Calculated properties

formula & symmetry & functional & result \\
\hline
Li5InF8 & I-4m2 & SevenNet-0 (machine-learned potential) & unit cell volume 280.0 Å³; number of formula units Z 2 \\
orthorhombic GeTaP$_2$Cl & No. 46 & PBEsol & unit cell volume 415.9 Å³; number of formula units Z 4; volume per atom 20.79 Å³ \\
hexagonal LaPd$_2$Al & No. 194 & SevenNet-l3i5 (machine-learned potential) & unit cell volume (Z = 2) 167.4 Å³ \\
Sn3MgO4 & Amm2 & PBE+D3(BJ) & unit cell volume (16 atoms) 276.9 Å³; volume per atom 17.30 Å³ \\
tetragonal La$_2$PdAg$_2$Bi$_4$ & No. 99 & r2SCAN+rVV10 & unit cell volume 240.1 Å³; number of formula units Z 1; volume per atom 26.68 Å³ \\
tetragonal Pd$_2$Pt$_5$Al & No. 139 & r2SCAN & unit cell volume (16 atoms) 238.4 Å³; volume per atom 14.90 Å³ \\
Zn3Ag5Al4 & Cm & r2SCAN & unit cell volume 379.2 Å³; number of atoms in the cell 24 \\
Au2ZnSiTe4 & I-4 & B1WC & unit cell volume (16 atoms) 452.3 Å³ \\
rhombohedral CBrAs & No. 160 & MACE-MPA-0+D3(BJ) (machine-learned potential) & unit cell volume (hexagonal axes, Z = 3) 320.3 Å³; volume per atom 35.59 Å³ \\
cubic LiScCuGa & No. 216 & r2SCAN & unit cell volume (Z = 4) 233.3 Å³; volume per atom 14.58 Å³ \\
orthorhombic CsY$_{30}$N$_{30}$ & No. 69 & PBEsol & unit cell volume 4004 Å³; number of atoms in the cell 244; volume per atom 16.41 Å³ \\
orthorhombic Ba$_2$SmInTe$_5$ & No. 36 & MS2 & unit cell volume (36 atoms) 1318 Å³ \\
hexagonal Tb$_2$Al & No. 194 & PBEsol & unit cell volume 152.8 Å³; number of atoms in the cell 6 \\
rhombohedral Ti$_3$Te$_4$ & No. 166 & rVV10 & unit cell volume (hexagonal axes) 557.1 Å³; number of formula units Z 3; volume per atom 26.53 Å³ \\
defect chalcopyrite HgAl$_2$Se$_4$ & - & PET-OMAD-S (machine-learned potential) & unit cell volume (Z = 2) 354.1 Å³; volume per atom 25.29 Å³ \\
tetragonal Cd$_2$InPO$_2$ & No. 139 & PBE & unit cell volume (Z = 2) 218.8 Å³ \\
tetragonal TiIrCoGe & No. 119 & r2SCAN & unit cell volume 106.3 Å³; number of formula units Z 2; volume per atom 13.29 Å³ \\
PbFCl-type SrIF & - & r2SCAN+rVV10 & unit cell volume 158.3 Å³; number of atoms in the cell 6 \\
trigonal AlGeTe & No. 156 & r2SCAN+rVV10 & unit cell volume 164.9 Å³; number of atoms in the cell 6 \\
HgC4F6 & P-1 & optB86b-vdW & unit cell volume 157.4 Å³; number of formula units Z 1; volume per atom 14.31 Å³ \\
cubic KCo$_2$F$_6$ & No. 216 & r2SCAN+U & unit cell volume (36 atoms) 491.8 Å³ \\
tetragonal LaSnO & No. 129 & r2SCAN & unit cell volume (Z = 2) 140.8 Å³ \\
In3P2As & I-4m2 & HSE06 & unit cell volume 318.7 Å³; number of formula units Z 2; volume per atom 26.56 Å³ \\
monoclinic C$_5$H$_6$N$_4$O & No. 4 & HSE06+D3 & unit cell volume 576.5 Å³; number of atoms in the cell 64 \\
cubic AuInSn & No. 216 & r2SCAN & unit cell volume 291.6 Å³; number of formula units Z 4; volume per atom 24.30 Å³ \\
Sc4InN3 & P63/mmc & HSE06 & unit cell volume 225.4 Å³; number of formula units Z 2 \\
spinel ZnFe$_2$O$_4$ & No. 227 & r2SCAN+U & unit cell volume (56 atoms) 603.1 Å³; volume per atom 10.77 Å³ \\
orthorhombic Ba$_3$Ti$_2$SnO$_9$ & No. 65 & PBE & unit cell volume 405.8 Å³; number of formula units Z 2 \\
orthorhombic W$_2$SiGe & No. 47 & PET-OMAD-S (machine-learned potential) & unit cell volume 59.25 Å³; number of formula units Z 1 \\
tetragonal In$_2$SiS & No. 122 & mBEEF & unit cell volume (16 atoms) 438.3 Å³ \\
orthorhombic ThNi$_5$Si$_3$ & No. 63 & r2SCAN & unit cell volume 494.3 Å³; number of atoms in the cell 36; volume per atom 13.73 Å³ \\
tetragonal U$_2$PtC$_2$ & No. 139 & r2SCAN & unit cell volume 158.7 Å³; number of atoms in the cell 10; volume per atom 15.87 Å³ \\